DFT results

Task: estimate the r2SCAN+rVV10 result for orthorhombic RuBr2Cl in No. 38.
Answer: ΔE_hull 7 meV/atom, cohesion energy 3.28 eV atom⁻¹, D(E_F) 0.61 per eV per atom, band-structure Sommerfeld coefficient γ_band 5.76 mJ/(mol K²) and ρ 4.93 g/cm3

Task: estimate the r2SCAN result for CaNi4Si2 in P42/mnm.
Answer: ΔE_hull 41 meV/atom, cohesion energy 4.80 eV atom⁻¹, D(E_F) 0.51 per eV per atom, band-structure Sommerfeld coefficient γ_band 8.40 mJ/(mol K²) and ρ 5.95 g/cm3

Q: What does r2SCAN give for LaScSe2 in R3m?
A: The ΔE_hull is 59 meV/atom, the cohesion energy is 5.24 eV atom⁻¹, the D(E_F) is 0.34 per eV per atom, the band-structure Sommerfeld coefficient γ_band is 3.16 mJ/(mol K²) and the ρ is 5.81 g/cm3.

Q: What does r2SCAN give for La2Cu5Al5 in Pmmm?
A: The ΔE_hull is 0.0 meV/atom, the cohesion energy is 4.23 eV atom⁻¹, the D(E_F) is 0.32 per eV per atom, the band-structure Sommerfeld coefficient γ_band is 9.1 mJ/(mol K²) and the ρ is 5.86 g/cm3.